DFT results

When D-type Er2S3 is calculated with DFT (r2SCAN) (remark: 4f levels left out), the energy above the convex hull is 11 meV per atom and the volumetric mass density is 6.20 g/cm³. Experiment gives it a density of 6.07 g/cm³ (monoclinic, 298 K). We ran r²SCAN+U on MgNi2F6 (space group P-31m, No. 162) and found that its magnitude of the Ni quadrupole coupling constant is 0.694 MHz, its highest ν_NQR(Ni) is 0.347 MHz, its electric field gradient (EFG) Vzz at fluorine nuclei is -8.25 ×10²¹ V/m² and its asymmetry parameter of the electric field gradient at F is 0.34.